{"compound": "Ta₁₄Te₇Se₁₉", "space_group": "P1, No. 1", "method": "DFT (r2SCAN)", "net magnetic moment [μB/formula unit]": 0.00}
{"compound": "CsNaF₂", "space_group": "Fm-3m, No. 225", "method": "r²SCAN+rVV10", "magnetic moment [μB/formula unit]": 0.00}
{"compound": "mercury(II) molybdate (HgMoO₄)", "space_group": "I-4, No. 82", "method": "DFT (r2SCAN)", "total spin moment [μB/formula unit]": 0.00}
{"compound": "LiTcO4", "space_group": "I-4", "method": "r²SCAN+rVV10", "magnetic moment [μB per formula unit]": 0.00}
{"compound": "BaCr2Fe2O7", "space_group": "R32", "method": "PBE+U", "net magnetic moment per formula unit [μB]": 0.00}
{"compound": "Zn₃AlAs₃", "space_group": "P3m1, No. 156", "method": "r²SCAN+rVV10", "magnetic moment [μB/formula unit]": 0.00}
{"compound": "CsMgCo₂Br₈", "space_group": "P-1, No. 2", "method": "r²SCAN+U+rVV10", "magnetic moment per formula unit [μB]": 0.00}
{"compound": "V₄Nb₂MoWTe₁₆", "space_group": "Amm2, No. 38", "method": "DFT-LDA", "remark": "another spin order may be lower", "total spin moment [μB/formula unit]": 3.55}
{"compound": "Ba3Hg3Bi4", "space_group": "I-43d", "method": "r²SCAN+rVV10", "net magnetic moment [μB/formula unit]": 0.00}
{"compound": "HfRhZn", "space_group": "Cmcm, No. 63", "method": "DFT (r2SCAN)", "total spin moment [μB/formula unit]": 0.00}
{"compound": "Sc₅Mg₁₂Al", "space_group": "P31m, No. 157", "method": "DFT (r2SCAN)", "remark": "the magnetic order is undecided", "magnetic moment [μB/formula unit]": 0.00}
{"compound": "LaVBi₃", "space_group": "Pbcm, No. 57", "method": "DFT (PBE)", "magnetic moment per formula unit [μB]": 0.00}
{"compound": "HfNbCS₂", "space_group": "P3m1, No. 156", "method": "optB86b-vdW", "total magnetic moment [μB per formula unit]": 0.00}
{"compound": "RaNiC₂", "space_group": "P4₁22, No. 91", "method": "r²SCAN+rVV10", "magnetic moment [μB/formula unit]": 0.00}
{"compound": "GdNiAl2", "space_group": "Cmcm", "method": "DFT (r2SCAN)", "magnetic moment per formula unit [μB]": 7.35}
{"compound": "G-type lanthanum disilicate", "method": "DFT (r2SCAN)", "net moment [μB per formula unit]": 0.00}